DFT results

With PET-OMat-S+D3(BJ) (machine-learned potential), we obtain for LaH2Cl in R-3m, no. 166 a Voigt–Reuss–Hill shear modulus of 23.62 GPa, a Young's modulus E in the Hill approximation of 58.18 GPa, a single-crystal elastic constant C11 of 119.2 GPa, a single-crystal elastic constant C12 of 28.29 GPa, a single-crystal elastic constant C13 of 10.53 GPa and a single-crystal elastic constant C33 of 39.43 GPa. Calculations on amorphous Sb36Te42Se22 with r2SCAN+rVV10 (remark: a learned potential made the glass) yield a density of 5.61 g/cm³. Calculations on BaSrAg4Ge2Si2 in Amm2 (+1.5% biaxial strain in the (001) plane) with SevenNet-l3i5 (machine-learned potential) yield a lowest Γ-point phonon frequency excluding acoustic modes (imaginary reported as negative) of 37.33 cm^-1. With r²SCAN, we obtain for KHI2 in I4/mcm, no. 140 (+3% biaxial strain in the (001) plane) (remark: without LO-TO splitting) a highest phonon wavenumber at q = 0 (without LO–TO splitting) of 711 cm^-1. With r²SCAN, we obtain for BaRhSn in C2/m, no. 12 a stiffness matrix element C46 of 5.7 GPa. With HSE06 + spin-orbit coupling, we obtain for n-type conduction in La2Zn6Ge3 in P-62m, no. 189 a peak relaxation-time-normalized power factor at 300 K of 7.3 ×10¹⁰ W/(m K² s), a peak relaxation-time-normalized power factor at 600 K of 16 ×10¹⁰ W/(m K² s) and a peak relaxation-time-normalized power factor at 900 K of 21 ×10¹⁰ W/(m K² s). With r²SCAN, we obtain for Co2AlGe in Fm-3m, no. 225 a shear modulus of 95.9 GPa, a Young's modulus E of 247 GPa, a Poisson's ratio of 0.29, a density of 7.85 g/cm³, a bulk modulus of 197 GPa and a universal anisotropy of 0.25. With r²SCAN, we obtain for Ca3MoO6 in R-3 a bulk modulus divided by modulus of rigidity of 2.28, a longitudinal sound velocity of 7.04 km/s, a transverse speed of sound of 3.70 km/s, a mean sound velocity v_m of 4.14 km/s, a Debye temp. of 514 K and a glass limit of κ_lat of 1.4 W/m-K. Calculations on N on the As site paired with a Li interstitial in ZB GaAs with HSE (remark: the host may rearrange around N_As–Li_i(-1)) yield a metastable trap level E_t − E_v (0/1-) of 1.03 eV and a metastable trap depth E_c − E_t (0/1-) of 0.32 eV. With r²SCAN, we obtain for the Ba3Mn2As2Te2(001) surface in I4/mmm, no. 139 a surface energy of 0.6 J m-2. Calculations on n-type conduction in Ca3SiO in Imma, no. 74 with HSE06 + spin-orbit coupling yield a 300 K Seebeck coefficient when doped to 1e+18 carriers per cubic centimeter of -359 μV K⁻¹, a 300 K Seebeck coefficient when doped to 1e+19 carriers per cubic centimeter of -175 μV K⁻¹ and a 300 K Seebeck coefficient when doped to 1e+20 carriers per cubic centimeter of -56 μV K⁻¹. With r²SCAN, we obtain for Ac2O3 in P-3m1, no. 164 (temperature: 300) a lattice contribution to the c-axis thermal conductivity at 300 K from Boltzmann transport theory at the r2SCAN level of 3.37 W/m-K. With r²SCAN, we obtain for Cr2HfS4 in C2/m, no. 12 a stiffness matrix element C46 of -7.0 GPa. Calculations on NiFe3V2(PO4)6 in P1, no. 1 with r2SCAN+U yield a bulk elastic modulus of 155 GPa. Calculations on HgF in I4/mmm, no. 139 (at 0.5 GPa) with HSE06+D3 yield a lowest Γ-point phonon frequency excluding acoustic modes (imaginary reported as negative) of 37.10 cm^-1. With r2SCAN + spin-orbit coupling, we obtain for n-type conduction in BaSe2S in P-42_1m, no. 113 a maximum power factor divided by relaxation time at 300 K with a Seebeck coefficient magnitude of at least 100 μV/K of 5.7 ×10¹⁰ W/(m K² s) and a maximum power factor divided by relaxation time at 600 K with a Seebeck coefficient magnitude of at least 100 μV/K of 17 ×10¹⁰ W/(m K² s). With EAM (force field), we obtain for PtAg5 in Cmmm, no. 65 a bulk elastic modulus of 119 GPa. Calculations on the Ta2ReAu2(112) surface in I4/mmm, no. 139 with r2SCAN+rVV10 yield a work function Φ of 4.4 eV. Calculations on Ni15ZnSn4 in P4/mmm, no. 123 with r²SCAN yield an unscreened plasma frequency of 2.41 eV, a root mean square (RMS) electron velocity on the Fermi surface of 2.06 ×10⁵ m/s, a resistivity–mean free path product (ρλ) of 21.7 ×10⁻¹⁶ Ω m², a minimum plasma frequency of 1.91 eV, a maximum Drude plasma frequency of 2.62 eV and a ρλ along the most favorable axis of 18.1 ×10⁻¹⁶ Ω m². Calculations on MnGaIrO6 in C2/c with r2SCAN+U yield an electron band mass of 1.10 m0. Calculations on Al3Ge in Pm-3m, no. 221 with HSE (remark: doubtful) yield an average v_F of 12.29 10⁵ m/s. Calculations on SnSi2S6 in C2/c, no. 15 with r²SCAN yield an rms displacement of S along the a axis at 298 K of 0.121 Å, an rms displacement u_rms of S along [010] at T = 298 K of 0.127 Å and a square root of the c-axis mean-square displacement (MSD) of S at 298 K of 0.120 Å. Calculations on Y3Ag2 in Cmmm, no. 65 with DFT-LDA yield a computed E_gap of 0.0 eV. Calculations on La3Zn2Ga in P4/mmm, no. 123 (+0.75% biaxial strain in the (100) plane) with GGA-PBEsol yield a lowest Γ-point phonon frequency excluding acoustic modes (imaginary reported as negative) of 60.61 cm^-1.